orthorhombic Ga$_4$Pd$_5$Ba$_2$ (Fmmm) by DFT-r2SCAN => unit cell volume (44 atoms) 915.6 Å³
orthorhombic Al$_2$Ta (Pmmn) by optB88-vdW => volume of the unit cell 102.8 Å³, number of formula units Z 2, volume per atom 17.14 Å³
RbLi2Sb (Fm-3m) by DFT-r2SCAN => cell volume (16 atoms) 407.2 Å³
tetragonal Al$_2$Se$_3$ (I4$_1$md) by DFT-r2SCAN => conventional cell volume (Z = 4) 555.9 Å³, volume per atom 27.79 Å³